Calculated properties

With r2SCAN, we obtain for Hf2ZrAl (space group No. 123) an energy above the hull (EAH) of 31 meV/atom, an energy of cohesion of 5.76 eV per atom, a D(EF) of 0.77 per eV per atom, a bare Sommerfeld coefficient of 7.24 mJ/(mol K²), a D_calc of 9.65 g cm⁻³ and a formation energy per atom including spin-orbit coupling of -0.260 eV per atom. With r2SCAN, we obtain for AuSc6O12 (space group No. 148) an energy above the hull (EAH) of 91 meV/atom, an energy of cohesion of 6.22 eV per atom, a D(EF) of 0.38 per eV per atom, a bare Sommerfeld coefficient of 17.1 mJ/(mol K²), a D_calc of 5.09 g cm⁻³ and a formation energy per atom including spin-orbit coupling of -2.990 eV per atom. Calculations on Cu3TiTe2S2 (space group No. 35) with r2SCAN yield an energy above the hull (EAH) of 62 meV/atom, an energy of cohesion of 3.93 eV per atom, a D(EF) of 0.49 per eV per atom, a bare Sommerfeld coefficient of 9.28 mJ/(mol K²), a D_calc of 5.08 g cm⁻³ and a formation energy per atom including spin-orbit coupling of -0.579 eV per atom. Calculations on LiNbOsAl (space group No. 216) with r2SCAN yield an energy above the hull (EAH) of 0.0 meV/atom, an energy of cohesion of 5.34 eV per atom, a D(EF) of 0.68 per eV per atom, a bare Sommerfeld coefficient of 6.40 mJ/(mol K²), a D_calc of 9.05 g cm⁻³ and a formation energy per atom including spin-orbit coupling of -0.408 eV per atom. With r2SCAN, we obtain for Ba2Mg3AlSn4 (space group No. 115) an energy above the hull (EAH) of 37 meV/atom, an energy of cohesion of 3.09 eV per atom, a D(EF) of 0.19 per eV per atom, a bare Sommerfeld coefficient of 4.5 mJ/(mol K²), a D_calc of 4.91 g cm⁻³ and a formation energy per atom including spin-orbit coupling of -0.503 eV per atom. Calculations on Ir2MoAl (space group No. 123) with r2SCAN yield an energy above the hull (EAH) of 11 meV/atom, an energy of cohesion of 6.55 eV per atom, a D(EF) of 0.24 per eV per atom, a bare Sommerfeld coefficient of 2.24 mJ/(mol K²), a D_calc of 14.95 g cm⁻³ and a formation energy per atom including spin-orbit coupling of -0.661 eV per atom. Calculations on CaInAs (space group No. 129) with r2SCAN+rVV10 yield an energy above the hull (EAH) of 57 meV/atom, an energy of cohesion of 3.52 eV per atom, a D(EF) of 0.28 per eV per atom, a bare Sommerfeld coefficient of 1.98 mJ/(mol K²) and a D_calc of 4.75 g cm⁻³. Calculations on HfVAu4 (space group P4/mmm) with r2SCAN yield an energy above the hull (EAH) of 8 meV/atom, an energy of cohesion of 4.50 eV per atom, a D(EF) of 0.37 per eV per atom, a bare Sommerfeld coefficient of 5.22 mJ/(mol K²), a D_calc of 15.99 g cm⁻³ and a formation energy per atom including spin-orbit coupling of -0.410 eV per atom. With r2SCAN, we obtain for GaCr2V2Se8 (space group No. 44) an energy above the hull (EAH) of 9 meV/atom, an energy of cohesion of 3.89 eV per atom, a D(EF) of 0.12 per eV per atom, a bare Sommerfeld coefficient of 3.5 mJ/(mol K²) and a D_calc of 5.41 g cm⁻³. Calculations on Cu2AsSe3 (space group No. 43) with r2SCAN yield an energy above the hull (EAH) of 60 meV/atom, an energy of cohesion of 3.17 eV per atom, a D(EF) of 0.61 per eV per atom, a bare Sommerfeld coefficient of 8.64 mJ/(mol K²) and a D_calc of 5.45 g cm⁻³. Calculations on BaCa2Au2 (space group No. 139) with r2SCAN yield an energy above the hull (EAH) of 77 meV/atom, an energy of cohesion of 3.25 eV per atom, a D(EF) of 0.57 per eV per atom, a bare Sommerfeld coefficient of 6.65 mJ/(mol K²), a D_calc of 6.51 g cm⁻³ and a formation energy per atom including spin-orbit coupling of -0.655 eV per atom. With r2SCAN, we obtain for Hf4Mn3Ir (space group No. 47) an energy above the hull (EAH) of 129 meV/atom, an energy of cohesion of 5.57 eV per atom, a D(EF) of 1.08 per eV per atom, a bare Sommerfeld coefficient of 20.40 mJ/(mol K²), a D_calc of 12.71 g cm⁻³ and a formation energy per atom including spin-orbit coupling of -0.295 eV per atom.